DFT results

Ni2Sc3Mg2 (space group Cmmm), (110) surface plane, 7.2 Å thin film by PBEsol -> avg. NN distance rNN 2.613 Å, film thickness measured between the outermost atomic centers 6.454 Å, shortest nearest-neighbor distance 2.398 Å